Simulation summary

| compound | space group | case | method | remark | result |
|---|---|---|---|---|---|
| double perovskite IrNd$_2$NaO$_6$ | - | - | HSE06 | - | electronic contribution to the dielectric constant 4.80; refractive index 2.19; birefringence δ 0.135; below-bandgap Fresnel reflectance 0.139; clamped-ion polarisability 17.3 Å³ per formula unit |
| AlOCl on HfS2 | - | - | r2SCAN+rVV10 with HSE06 band edges | this method failed a lab check: barrier for holes | valence band offset of HfS$_2$ with respect to AlOCl 1.99 eV |
| Fe0.5In1.5O3 | R-3c | random alloy | r2SCAN+U | - | alloy mixing energy E$_{mix}$ 31.2 meV per atom; enthalpic interaction parameter 0.415 eV per shared site; theoretical density 6.81 g/cc; (V − V$_{Vegard}$)/V$_{Vegard}$ 0.4 % |
| α-copper pyroarsenate | - | - | r2SCAN | - | average Bader charge of Cu 1.31 e; average Bader charge of As 2.85 e; average Bader charge of O -1.19 e |
| LuTaO4 | I41/a | Ti on Ta's site, in the growth that favours it most | r2SCAN with HSE06 band edges | further charges may be stable | charge-state +1 formation energy (E$_F$ at the VB maximum) 0.66 eV; charge-state -1 formation energy (E$_F$ at the VB maximum) 2.63 eV; charge-state -2 formation energy (E$_F$ at the VB maximum) 7.70 eV |
| CS2 | Pnma | - | MVS | - | calculated band gap 3.35 eV |
| CaBi2S4 | R-3m | - | HSE06 | - | calculated direct gap E$_g$^dir 1.86 eV; calculated band-gap energy (incl. SOC) 1.14 eV; calculated min. direct gap (incl. SOC) 1.14 eV |
| MoBa$_2$O$_3$F$_4$ | Cc | - | r2SCAN | signs depend on the cell's orientation | piezoelectric stress coefficient e$_{11}$ -0.11 C/m2; piezoelectric stress coefficient e$_{12}$ 0.22 C/m2; piezoelectric stress coefficient e$_{13}$ -0.72 C/m2; piezoelectric stress coefficient e$_{15}$ 0.56 C/m2; piezoelectric stress coefficient e$_{24}$ 0.07 C/m2; piezoelectric stress coefficient e$_{26}$ -0.11 C/m2 |